First-principles data

1. AgYO2 [No. 194]: r2SCAN density ρ 5.76 g/cm3, decomposition energy (negative if stable) -6 meV atom⁻¹, cohesion energy 5.65 eV/atom